crystal  space group  theory  formation energy [eV per atom]
CaSc2Au3  P4/mmm  WC  -0.84
K₂CdAu₄S₄  #72  r²SCAN  -0.69